Computed values

| crystal | symmetry | system | method | remark | result | experiment |
|---|---|---|---|---|---|---|
| TiTeF8 | P21/c | - | r2SCAN+rVV10 | - | V/N 14 Å^3/atom | - |
| rhombohedral Ag₃AuSe₂ | #155 | - | r2SCAN meta-GGA | - | in-plane electron effective mass m*ab 0.55 m_0; electron effective mass along c 0.086 m_0 | - |
| La2MgMnSe5 | Cmc21 | - | r2SCAN meta-GGA | - | elastic modulus c11 114 GPa; elastic modulus c12 42.0 GPa; elastic modulus c13 44.6 GPa; elastic modulus c22 97.4 GPa; elastic modulus c23 44.4 GPa; elastic modulus c33 91.0 GPa | - |
| tetragonal Fe₂CoNiN | #123 | - | r2SCAN meta-GGA | - | zz component of the Ni electric-field-gradient tensor in its principal axis system 1.93 ×10²¹ V/m²; EFG asymmetry parameter η at the Ni site 0.00; magnitude of the Ni quadrupole coupling constant 7.55 MHz; highest zero-field quadrupole resonance frequency of the Ni nuclei 3.77 MHz; zz component of the N electric-field-gradient tensor in its principal axis system 0.10 ×10²¹ V/m²; EFG asymmetry parameter η at the N site 0.00 | - |
| PrCoGe3 | I4mm | - | r2SCAN meta-GGA | - | shear modulus 58 GPa; E 146 GPa | - |
| (110)-oriented monoclinic SrTiVO₅ surface | #15 | outermost layer O, subsurface SrV | r2SCAN meta-GGA | - | surface energy 0.8 J/m^2 | - |
| rhombohedral zinc hexafluorotitanate | #148 | - | r2SCAN meta-GGA | - | mass-specific isochoric heat capacity at 298 K 0.725 J/(g K) | - |
| Y4Zn3Al | Pmmm | neutral Y vacancy (next to 2 Al and 6 Zn), 32-atom cell, from the pure elements | DFT-LDA | doubtful: it includes the strain energy of another functional's geometry | energy of formation 2.2 eV | - |
| zinc-blende ZnTe | - | hole transport | r2SCAN + spin-orbit coupling | - | thermoelectric power at 600 K and a carrier density of 1e+18 cm⁻³ 547 uV/K; thermoelectric power at 600 K and a carrier density of 1e+19 cm⁻³ 351 uV/K; thermoelectric power at 600 K and a carrier density of 1e+20 cm⁻³ 169 uV/K; thermoelectric power at 600 K and a carrier density of 1e+21 cm⁻³ 59 uV/K | - |
| trigonal Sr₃Al₃Ge₂SbO₁₄ | #150 | hole transport | r2SCAN + spin-orbit coupling | The holes are so heavy that they may hop rather than move in bands, which the calculation assumes | thermoelectric power at 600 K and a carrier density of 1e+18 cm⁻³ 814 uV/K; thermoelectric power at 600 K and a carrier density of 1e+19 cm⁻³ 616 uV/K; thermoelectric power at 600 K and a carrier density of 1e+20 cm⁻³ 417 uV/K; thermoelectric power at 600 K and a carrier density of 1e+21 cm⁻³ 221 uV/K | - |
| rhombohedral NaSr₃TaO₆ | #167 | - | r2SCAN meta-GGA | - | Na root mean square displacement (1D RMSD) at 298 K 0.101 Å; Sr root mean square displacement (1D RMSD) at 298 K 0.079 Å; Ta root mean square displacement (1D RMSD) at 298 K 0.060 Å; O root mean square displacement (1D RMSD) at 298 K 0.088 Å | - |
| orthorhombic POCl₃ | #31 | - | DFT-LDA | - | theoretical VBM–CBM gap 4.6 eV | - |
| monoclinic zirconium trisulfide | #11 | +2.25% axial strain along [100] at fixed cross-section | DFT-LDA | - | theoretical lowest direct band-gap energy E_dir 1.048 eV | unstrained ZrS3 (ZrSe3 type, P21/m): smallest direct gap 2.57 eV (single crystal, E perpendicular to b, optical absorption) |
| TiAl₀.₇₅Ga₀.₂₅ | #123 | random substitutional alloy | r2SCAN meta-GGA | - | average magnitude of the local Ti spin moment (atomic spheres) 0.22 Bohr magnetons | - |
| trigonal HfW₂AlN₄ | #156 | with the lattice vectors of NbW₂AlN₄ | mBEEF | - | electronic density of states near the Fermi level (within about 0.2 eV) 0.536 states/eV per atom | - |
| KNa2AuO2 | Pnnm | at 300 K | r2SCAN meta-GGA | - | cubic force at classical thermal amplitudes (% of harmonic) 25; % of heat-carrying phonon scattering from 4ph processes 9; Wigner coherence term as a percentage of total κL 9 | - |
| TiCu5Sn2 | P4/mmm | - | r2SCAN meta-GGA | - | ħω_p 4.58 eV; rms band velocity at the Fermi level 5.99 ×10⁵ m/s; resistivity–mean free path product (ρλ) 15.4 ×10⁻¹⁶ Ω m²; lowest Drude plasma frequency 3.67 eV; plasma frequency along the direction where it is highest 4.98 eV; resistivity scaling figure of merit ρλ for the best axis 13.5 ×10⁻¹⁶ Ω m² | - |
| cubic Tl₃TaS₄ | #217 | electrons as charge carriers | r2SCAN + spin-orbit coupling | - | thermoelectric power at 600 K and a carrier density of 1e+18 cm⁻³ -598 uV/K; thermoelectric power at 600 K and a carrier density of 1e+19 cm⁻³ -401 uV/K; thermoelectric power at 600 K and a carrier density of 1e+20 cm⁻³ -214 uV/K; thermoelectric power at 600 K and a carrier density of 1e+21 cm⁻³ -98 uV/K | - |
| orthorhombic HfCu₅Zn₇ | #44 | - | r2SCAN meta-GGA | - | average Hf Bader charge 1.60 e; average Cu Bader charge -0.29 e; average Zn Bader charge -0.02 e | - |
| M'-type lutetium tantalate | - | - | r2SCAN with HSE06 band edges | only lower bounds | p-type doping limit above the VBM 1.26 eV; depth of the n-type pinning level below EC 0.50 eV | - |
| monoclinic C₄H₁₀N₈NiS₂ | #15 | - | r2SCAN+rVV10 shifted to the HSE06 gap | - | refractive index n for 589 nm light polarised at 52° to the c axis 1.65; nb(589 nm) 1.95; refractive index for 589 nm light polarised at an angle of 29° to the a-axis 2.12 | - |
| orthorhombic La₃B₂N₄ | #71 | - | r2SCAN meta-GGA | - | shear modulus 78.7 GPa; E 200 GPa; Poisson ratio 0.27; density 6.40 g/cm3; modulus of hydrostatic compression 142 GPa; elastic anisotropy (universal index) 0.35 | density 6.43 g/cm³ (orthorhombic, single crystal, calculated from X-ray cell, X-ray diffraction) |
| Hf2NiGe | P21/m | - | r2SCAN meta-GGA | - | shear modulus 78 GPa; E 201 GPa | - |
| TiRhPtAl | I-4m2 | - | PET-OMat-S (machine-learned potential) | without LO-TO splitting | top zone-centre optical mode 316 cm-1 | - |